Simulation summary

Crystal & Space group & Method & Remark & Result \\
\hline
monoclinic Hf1 O9 Sr3 V2 & C2 & r²SCAN+U shifted to the HSE06 gap & - & calculated energy difference ΔE (absorption onset minus band gap) 0.72 eV; direct absorption edge (α = 10 μm⁻¹) 3.00 eV; coefficient of direct absorption for 589 nm light 0.00 per μm; η$_{max}$ of an ideal 0.5 μm thick solar cell (direct transitions only) 3.8 % \\
tetragonal Ba4 Bi1 O1 Sb1 & I4mm & r²SCAN+rVV10 shifted to the HSE06 gap & - & calculated energy difference ΔE (absorption onset minus band gap) 0.03 eV; direct absorption edge (α = 10 μm⁻¹) 2.03 eV; coefficient of direct absorption for 589 nm light 12 per μm; η$_{max}$ of an ideal 0.5 μm thick solar cell (direct transitions only) 31.8 % \\
Li2CeCoF8 & Cmmm & r²SCAN+U shifted to the HSE06 gap & - & calculated energy difference ΔE (absorption onset minus band gap) 0.60 eV; direct absorption edge (α = 10 μm⁻¹) 2.35 eV; coefficient of direct absorption for 589 nm light 0.00 per μm; η$_{max}$ of an ideal 0.5 μm thick solar cell (direct transitions only) 11.8 % \\
monoclinic Ca1 P7 & P2$_{1}$/c & r²SCAN shifted to the HSE06 gap & - & calculated energy difference ΔE (absorption onset minus band gap) 0.36 eV; direct absorption edge (α = 10 μm⁻¹) 2.40 eV; coefficient of direct absorption for 589 nm light 4.2 per μm; η$_{max}$ of an ideal 0.5 μm thick solar cell (direct transitions only) 18.6 % \\
monoclinic I5 Li2 Mn1 & Cm & r²SCAN+U+rVV10 shifted to the HSE06 gap & - & calculated energy difference ΔE (absorption onset minus band gap) 0.20 eV; direct absorption edge (α = 10 μm⁻¹) 0.93 eV; coefficient of direct absorption for 589 nm light 14 per μm; η$_{max}$ of an ideal 0.5 μm thick solar cell (direct transitions only) 16.2 % \\
tetragonal Cr1 Nb2 O6 & P4$_{2}$/mnm & r²SCAN+U shifted to the HSE06 gap & - & calculated energy difference ΔE (absorption onset minus band gap) 0.26 eV; direct absorption edge (α = 10 μm⁻¹) 1.91 eV; coefficient of direct absorption for 589 nm light 9.3 per μm; η$_{max}$ of an ideal 0.5 μm thick solar cell (direct transitions only) 24.5 % \\
monoclinic Cu1 Gd1 K1 O3 & C2/m & r²SCAN shifted to the HSE06 gap & - & calculated energy difference ΔE (absorption onset minus band gap) 0.04 eV; direct absorption edge (α = 10 μm⁻¹) 3.57 eV; coefficient of direct absorption for 589 nm light 0.00 per μm; η$_{max}$ of an ideal 0.5 μm thick solar cell (direct transitions only) 1.0 % \\
monoclinic Ag1 Se3 Sr1 Y1 & P2$_{1}$/m & r²SCAN+rVV10 shifted to the HSE06 gap & - & calculated energy difference ΔE (absorption onset minus band gap) 0.63 eV; direct absorption edge (α = 10 μm⁻¹) 3.31 eV; coefficient of direct absorption for 589 nm light 0.21 per μm; η$_{max}$ of an ideal 0.5 μm thick solar cell (direct transitions only) 12.5 % \\
monoclinic O6 Pd1 Pt1 Sb1 & C2/c & r²SCAN shifted to the HSE06 gap & - & calculated energy difference ΔE (absorption onset minus band gap) 0.12 eV; direct absorption edge (α = 10 μm⁻¹) 1.58 eV; coefficient of direct absorption for 589 nm light 36 per μm; η$_{max}$ of an ideal 0.5 μm thick solar cell (direct transitions only) 29.1 % \\
rhombohedral Co1 Ni1 O6 Y2 & R-3 & r²SCAN+U shifted to the HSE06 gap & - & calculated energy difference ΔE (absorption onset minus band gap) 0.32 eV; direct absorption edge (α = 10 μm⁻¹) 2.25 eV; coefficient of direct absorption for 589 nm light 1.9 per μm; η$_{max}$ of an ideal 0.5 μm thick solar cell (direct transitions only) 17.1 % \\
VP2S6 & P1 & r²SCAN+rVV10 shifted to the HSE06 gap & - & calculated energy difference ΔE (absorption onset minus band gap) 0.09 eV; direct absorption edge (α = 10 μm⁻¹) 1.52 eV; coefficient of direct absorption for 589 nm light 8.4 per μm; η$_{max}$ of an ideal 0.5 μm thick solar cell (direct transitions only) 30.5 % \\
orthorhombic Co1 K1 Se3 U1 & Cmcm & r²SCAN+rVV10 shifted to the HSE06 gap & - & calculated energy difference ΔE (absorption onset minus band gap) 0.11 eV; direct absorption edge (α = 10 μm⁻¹) 1.94 eV; η$_{max}$ of an ideal 0.5 μm thick solar cell (direct transitions only) 25.1 % \\
TlInS2 & R-3m & r²SCAN shifted to the HSE06 gap & - & calculated energy difference ΔE (absorption onset minus band gap) 0.75 eV; direct absorption edge (α = 10 μm⁻¹) 2.71 eV; coefficient of direct absorption for 589 nm light 1.1 per μm; η$_{max}$ of an ideal 0.5 μm thick solar cell (direct transitions only) 12.2 % \\
monoclinic Nd1 Sb2 Se6 Tl3 & C2/m & r²SCAN+rVV10 shifted to the HSE06 gap & 4f levels left out & calculated energy difference ΔE (absorption onset minus band gap) 0.38 eV; direct absorption edge (α = 10 μm⁻¹) 1.85 eV; coefficient of direct absorption for 589 nm light 22 per μm; η$_{max}$ of an ideal 0.5 μm thick solar cell (direct transitions only) 23.0 % \\
tetragonal Ge1 Mg1 Sb2 & I-42d & r²SCAN+rVV10 shifted to the HSE06 gap & - & calculated energy difference ΔE (absorption onset minus band gap) 0.20 eV; direct absorption edge (α = 10 μm⁻¹) 1.65 eV; coefficient of direct absorption for 589 nm light 40 per μm; η$_{max}$ of an ideal 0.5 μm thick solar cell (direct transitions only) 27.0 % \\
CaCuN & P42/mmc & r²SCAN shifted to the HSE06 gap & - & calculated energy difference ΔE (absorption onset minus band gap) 0.07 eV; direct absorption edge (α = 10 μm⁻¹) 1.75 eV; coefficient of direct absorption for 589 nm light 20 per μm; η$_{max}$ of an ideal 0.5 μm thick solar cell (direct transitions only) 30.7 % \\
monoclinic As1 Cs1 Li1 & C2/m & r²SCAN+rVV10 shifted to the HSE06 gap & - & calculated energy difference ΔE (absorption onset minus band gap) 0.56 eV; direct absorption edge (α = 10 μm⁻¹) 2.03 eV; coefficient of direct absorption for 589 nm light 12 per μm; η$_{max}$ of an ideal 0.5 μm thick solar cell (direct transitions only) 16.6 % \\
K2CoSnO4 & I-4 & r²SCAN+U shifted to the HSE06 gap & - & calculated energy difference ΔE (absorption onset minus band gap) 0.51 eV; direct absorption edge (α = 10 μm⁻¹) 4.38 eV; coefficient of direct absorption for 589 nm light 0.00 per μm; η$_{max}$ of an ideal 0.5 μm thick solar cell (direct transitions only) 4.4 % \\
monoclinic F6 Rb1 Tl2 W1 & C2/m & r²SCAN+U shifted to the HSE06 gap & - & calculated energy difference ΔE (absorption onset minus band gap) 1.37 eV; direct absorption edge (α = 10 μm⁻¹) 5.08 eV; coefficient of direct absorption for 589 nm light 0.081 per μm; η$_{max}$ of an ideal 0.5 μm thick solar cell (direct transitions only) 5.1 % \\
monoclinic In2 P2 Sr1 & P2$_{1}$/m & r²SCAN+rVV10 shifted to the HSE06 gap & - & calculated energy difference ΔE (absorption onset minus band gap) 0.62 eV; direct absorption edge (α = 10 μm⁻¹) 2.28 eV; coefficient of direct absorption for 589 nm light 7.3 per μm; η$_{max}$ of an ideal 0.5 μm thick solar cell (direct transitions only) 19.2 % \\
rhombohedral Cd1 Cl6 Mn1 & R-3m & r²SCAN+U+rVV10 shifted to the HSE06 gap & - & calculated energy difference ΔE (absorption onset minus band gap) 0.13 eV; direct absorption edge (α = 10 μm⁻¹) 2.38 eV; coefficient of direct absorption for 589 nm light 0.00 per μm; η$_{max}$ of an ideal 0.5 μm thick solar cell (direct transitions only) 15.6 % \\
ZnSe & R3m & r²SCAN shifted to the HSE06 gap & - & calculated energy difference ΔE (absorption onset minus band gap) 0.04 eV; direct absorption edge (α = 10 μm⁻¹) 3.79 eV; coefficient of direct absorption for 589 nm light 0.00 per μm; η$_{max}$ of an ideal 0.5 μm thick solar cell (direct transitions only) 12.8 % \\
monoclinic F1 In1 S4 Sb2 & C2/m & r²SCAN+rVV10 shifted to the HSE06 gap & - & calculated energy difference ΔE (absorption onset minus band gap) 0.09 eV; direct absorption edge (α = 10 μm⁻¹) 2.54 eV; coefficient of direct absorption for 589 nm light 1.3 per μm; η$_{max}$ of an ideal 0.5 μm thick solar cell (direct transitions only) 20.1 % \\
trigonal Ag1 Cl6 Pt1 Rb1 & P312 & r²SCAN+rVV10 shifted to the HSE06 gap & - & calculated energy difference ΔE (absorption onset minus band gap) 0.06 eV; direct absorption edge (α = 10 μm⁻¹) 2.83 eV; coefficient of direct absorption for 589 nm light 0.00 per μm; η$_{max}$ of an ideal 0.5 μm thick solar cell (direct transitions only) 5.1 % \\